1. rhombohedral CoNb₂W [R3̄m, rhombohedral]: DFT (PBEsol) cell volume per atom 15 Å³ per atom
2. Tl3Mg2US6 [C2/m]: r²SCAN shifted to the HSE06 gap theoretical onset energy in excess of the band gap Eg 0.61 eV, photon energy at which the direct absorption coefficient reaches 10 μm⁻¹ 3.05 eV, direct absorption coefficient at 589 nm 0.00 per μm, ideal PCE at 0.5 μm absorber thickness (direct transitions only) 7.7 %
3. Cu₃NbSe₄ (100) on top of GaAs (100), coincidence cell 2: r²SCAN+rVV10 with HSE06 band edges valence band offset of Cu₃NbSe₄ with respect to GaAs -1.63 eV, conduction band offset of Cu₃NbSe₄ with respect to GaAs -0.792 eV
4. orthorhombic Bi₂SiO₅ [Cmc2₁, orthorhombic]: r2SCAN meta-GGA (remark: without LO-TO splitting) highest Γ-point phonon frequency 1032 cm⁻¹